Calculated properties

monoclinic CaOsBr₆ (C2/m, monoclinic) by r²SCAN+rVV10 => Os-projected spin moment magnitude from a calculation with spin-orbit coupling 1.21 Bohr magnetons
orthorhombic La₃Ru₂Sn₇ (Cmmm, orthorhombic) by r²SCAN => La-5d N(EF) per eV per La atom 0.57, La-4f N(EF) per eV per La atom 0.12, Ru-4d N(EF) per eV per Ru atom 0.84, Sn-5s N(EF) per eV per Sn atom 0.058, Sn-5p N(EF) per eV per Sn atom 0.32
monoclinic CsUTe₂Cl (P2₁/m, monoclinic) by r²SCAN+rVV10 shifted to the HSE06 gap => computed absorption onset relative to the band gap 0.18 eV, coefficient of direct absorption for 589 nm light 6.5 per μm, maximum theoretical PV efficiency for a 0.5-micrometer-thick absorber (direct absorption only) 24.9 %
tetragonal Mn₂Ir₄TlAl (P4/mmm, tetragonal) by r²SCAN (remark: not the ground state) => net magnetic moment μ 0.92 μ_B/atom
orthorhombic MnGa₂MoO₈ (Cmmm, orthorhombic) by r²SCAN+U => energy above the hull (EAH) 58 meV per atom, mass density 5.69 g cm⁻³
orthorhombic BaLaCuTe₃ (Pnma, orthorhombic) by HSE => HSE06 hole complexity factor 1.1, HSE06 hole effective mass along the lightest direction 0.51 m_0, mh* in the heaviest direction (HSE06) 0.77 m_0, minimum vertical separation between the two highest valence bands near the VBM (HSE06) 0.01 eV, assured hole Fermi surface complexity factor (HSE06) 1.1, assured hole density-of-states effective mass (HSE06) 0.67 m_0
hexagonal BaAg₄In₆ (P6̄m2, hexagonal) by r²SCAN => product of resistivity and electron mean free path along the least favourable axis 22.5 ×10⁻¹⁶ Ω m²
rhombohedral Nb₂Ru₃Si₂ (R3m, rhombohedral), negative charge carriers (e⁻) by HSE06 with spin–orbit coupling => peak relaxation-time-normalized power factor at 300 K 7.1 ×10¹⁰ W/(m K² s), peak relaxation-time-normalized power factor at 600 K 19 ×10¹⁰ W/(m K² s), peak relaxation-time-normalized power factor at 900 K 32 ×10¹⁰ W/(m K² s)
rhombohedral Mg₃Ni₂Fe₇O₁₅F (R3m, rhombohedral) by r²SCAN => compression modulus 169 GPa
orthorhombic Ba₂MgScSe₅ (Cmc2₁, orthorhombic) by r²SCAN+rVV10 => elastic shear modulus 15.1 GPa, tensile modulus 40.4 GPa, Poisson's ratio 0.33, mass density 4.86 g cm⁻³, incompressibility K 39.4 GPa, A^U 0.56
rhombohedral La₆MoO₁₂ (R3̄, rhombohedral), carbon-for-oxygen substitution (CO), Wyckoff position 18f (0.04, 0.18, 0.89) by r²SCAN with HSE06 band edges => (3+/4+) defect level above the top of the valence band 1.07 eV, (3+/4+) defect level below the bottom of the conduction band 2.65 eV, (2+/3+) defect level above the top of the valence band 1.47 eV, (2+/3+) defect level below the bottom of the conduction band 2.25 eV, (+/2+) defect level above the top of the valence band 2.55 eV, (+/2+) defect level below the bottom of the conduction band 1.17 eV
orthorhombic potassium tetrafluorocuprate(II) (K₂CuF₄) (Cmce, orthorhombic), (001) surface, terminated by F over K₂CuF₂, from the bulk band edges by r²SCAN => surface EA 4.27 eV
cubic NbRuSb (110) with a hexagonal V₂AlC (0001) overlayer by r²SCAN+rVV10 => shortest nearest-neighbour distance across the interface 2.51 Å, interface dipole potential step ΔV 0.81 eV
MgHg2ZnS4 (R3m) by r²SCAN => lowest zone-centre optic mode frequency (negative when imaginary) 21.37 cm⁻¹, lattice thermal conductivity perpendicular to the c axis at 300 K 2.725 W/(m·K)
orthorhombic lead(II) oxide, oxygen interstitial (Oᵢ) by HSE => (0/2+) defect level above the top of the valence band 0.69 eV, (0/2+) defect level below the bottom of the conduction band 2.26 eV, (2−/0) defect level above the top of the valence band 1.88 eV, (2−/0) defect level below the bottom of the conduction band 1.07 eV
InGaN2 (I-42d) by r²SCAN (remark: signs depend on the cell's orientation) => Pockels coefficient r41 1.66 pm/V, Pockels coefficient r63 1.47 pm/V
tetragonal Li₂InI₃ (P4̄m2, tetragonal), at a pressure of 4 GPa by r²SCAN => lowest zone-centre optic mode frequency (negative when imaginary) 22.07 cm⁻¹, average high-frequency dielectric constant 4.773, directionally averaged long-wavelength refractive index 2.185, refractive index difference ne − no -0.134
orthorhombic Zr₂NbPt (Ama2, orthorhombic) by r²SCAN => imaginary part of the interband dielectric function at 3 eV 13, imaginary part of the interband dielectric function at 5 eV 11
(112̄0) hexagonal La₃NiIr₂Zn₃ surface (P6̄2m, hexagonal), terminated by half a plane of Zn over 2 La by r²SCAN => WF 2.50 eV
monoclinic Li₂CaBr₄ (C2/m, monoclinic) by r²SCAN => V/N 28.9 Å³/atom
HfTi5Pd6 (Cmmm) by r²SCAN => free-carrier plasma frequency 4.75 eV, r.m.s. Fermi speed 4.15 ×10⁵ m/s, figure of merit ρ0λ 9.61 ×10⁻¹⁶ Ω m², minimum unscreened plasma frequency 4.23 eV, maximum Drude plasma frequency 5.51 eV, ρλ product along the best axis 7.49 ×10⁻¹⁶ Ω m²
cubic TiWMn₂ (Fm3̄m, cubic), double counting: fixed, bands: r2scan, kelvin: 600 by r²SCAN+DMFT at 600 K with a fixed double counting => relative DMFT spectral weight of the magnetic ions at the poorer gap edge (taken as 0 for no gap or a gap set by a wide band) 0.00 %
half-Heusler TiRhSb (F4̄3m, cubic) by r²SCAN => energy above the hull (EAH) 0.0 meV per atom, E_coh 5.16 eV atom⁻¹, mass density 7.96 g cm⁻³, formation enthalpy with spin-orbit coupling -0.937 eV atom⁻¹
orthorhombic LaAg₂Zn (Cmcm, orthorhombic) by r²SCAN => Zn NQCC (absolute value) 6.48 MHz, frequency of the uppermost Zn NQR line 1.92 MHz
Sb2Se3 (P21/c), (021) surface, ending in 2 Se over Sb, from the bulk band edges by HSE => surface EA 4.61 eV [measured: Sb2Se3 (Pnma): surface electron affinity = 4.15 eV]
cubic Na₄FeCl₆F (F4̄3m, cubic) by HSE => largest unsigned sphere-projected magnetic moment among iron sites 4.15 Bohr magnetons
orthorhombic K₂AsH (Cmcm, orthorhombic) by r²SCAN+rVV10 => As NQCC (absolute value) 216 MHz, frequency of the uppermost As NQR line 108 MHz, zz component of the H electric-field-gradient tensor in its principal axis system 1.40 ×10²¹ V/m², asymmetry parameter η of the H EFG tensor 0.00, H NQCC (absolute value) 0.096 MHz, frequency of the uppermost H NQR line 0.072 MHz
tetragonal FePt₃Ni₁₂ (I4/mmm, tetragonal), neutral nickel-site vacancy (VNi) (next to 8 Ni and 4 Pt), periodic cell with 32 atoms by r²SCAN => near-Fermi-level density of states (DOS, window half-width ≈ 0.4 eV) 0.917 states/eV per atom, spin polarization around the Fermi energy -66.32 %, net μ_spin per cell 26.72 Bohr magnetons, maximum spin magnetic moment on a single atom 3.265 Bohr magnetons
monoclinic Cs₂GeO₂S (C2/m, monoclinic) by r²SCAN+rVV10 shifted to the HSE06 gap => static refractive index n(0) 1.78, optical dielectric constant 3.17, optical constant n at 589 nm 1.81, birefringence in the long-wavelength limit 0.134, Δn(589 nm) 0.151, Abbe number Vd 31
monoclinic MoSn₂S₄Se₂ (C2/m, monoclinic), +2% isotropic strain within the (001) plane by rev-vdW-DF2 => net magnetic moment μ 0.09 μ_B/atom
Th2Si3 (Imm2) by r²SCAN => compression modulus 98 GPa
monoclinic C₁₂H₁₂BrP (C2/m, monoclinic) by r²SCAN+rVV10 => V/N 10.9 Å³/atom